Simulation summary

PBEsol run on Pb2SeS [P4/mmm, No. 123] finished: unit cell volume (4 atoms) = 108.4 Å³
r2SCAN run on CoAuIn [Imma] finished: volume of the conventional unit cell (12 atoms) = 228.0 Å³, volume per atom = 19.00 Å³
HSE06 run on SiGe9 [I-4m2, No. 119] finished: unit-cell volume = 452.8 Å³, number of formula units Z = 2
r2SCAN run on Li3O [P-31m, No. 162] finished: conventional cell volume = 117.9 Å³, number of formula units Z = 2